Computed values

## Ga2BP3 [Cc, no. 9]
LDA results
unit-cell volume (24 atoms): 392.9 Å³

## YMg4Al7C8 [P3m1]
HSE06 results
unit cell volume: 239.2 Å³
number of atoms in the cell: 20

## cubic perovskite barium metastannate
PET-OMat-S (machine-learned potential) results
cell volume V (5 atoms): 73.51 Å³

## Ti2PdN [Cmcm, no. 63]
r2SCAN results
volume of the unit cell: 202.4 Å³
number of atoms in the cell: 16

## LiMgRh8Zn2Ga4 [I4/mmm, no. 139]
PET-OMAD-S (machine-learned potential) results
volume of the conventional unit cell: 422.4 Å³
number of atoms in the cell: 32

## Pt6PbAl [P4/mmm, no. 123]
SCAN results
cell volume V (Z = 1): 123.7 Å³
volume per atom: 15.46 Å³

## CuAl7 [Fm-3m]
vdW-DF3-opt1 results
conventional cell volume (Z = 4): 494.9 Å³

## CdHgS2 [R3m, no. 160]
WC results
conventional cell volume (hexagonal axes, 12 atoms): 297.5 Å³

## SrCu2GaSe4 [I-42m]
r2SCAN results
cell volume: 364.3 Å³
number of atoms in the cell: 16

## cubic PbVO3 [Pm-3m]
r2SCAN+rVV10 results
conventional cell volume (Z = 1): 57.64 Å³

## PdNiCuIn [P-1, no. 2]
SevenNet-0 (machine-learned potential) results
unit cell volume (4 atoms): 58.25 Å³

## BaFe2O4 (barium monoferrite) [P2_1, no. 4]
r2SCAN+U results
conventional cell volume: 455.3 Å³
number of atoms in the cell: 28
volume per atom: 16.26 Å³

## 3C-carborundum [F-43m, no. 216]
revTPSS results
unit cell volume: 82.69 Å³
number of formula units Z: 4
volume per atom: 10.34 Å³

## Au2CdGeTe4 [I-42m, no. 121]
PBEsol results
unit cell volume (16 atoms): 494.8 Å³

## hexagonal Fe3Ge
PBEsol results
unit-cell volume (8 atoms): 91.84 Å³

## Mg2Cu3Ag [R-3m, no. 166]
EAM (force field) results
unit cell volume (hexagonal axes, 18 atoms): 294.4 Å³

## CdI2 [R-3m]
vdW-DF3-opt2 results
cell volume V (hexagonal axes): 322.6 Å³
number of formula units Z: 3

## ZnGeS3 [R-3]
MACE-MPA-0 (machine-learned potential) results
conventional cell volume (hexagonal axes): 639.9 Å³
number of formula units Z: 6
volume per atom: 21.33 Å³

## KY2NbO6 [C2/m, no. 12]
PBEsol results
conventional cell volume (Z = 4): 547.7 Å³

## Tl2PbBe2F8 [R-3m, no. 166]
r2SCAN+rVV10 results
unit cell volume (hexagonal axes, 39 atoms): 560.4 Å³

## Ti5W [Cmmm, no. 65]
PBEsol results
cell volume (Z = 2): 196.9 Å³

## Cs2KBi [P6_3/mmc, no. 194]
r2SCAN+rVV10 results
unit cell volume (8 atoms): 413.1 Å³
volume per atom: 51.64 Å³

## BaIr2Ni [R3m, no. 160]
r2SCAN+rVV10 results
volume of the unit cell (hexagonal axes, 12 atoms): 266.9 Å³
volume per atom: 22.24 Å³

## CuI2Br [P2_1/m, no. 11]
PET-MAD-S 1.6 (machine-learned potential) results
conventional cell volume: 256.7 Å³
number of atoms in the cell: 8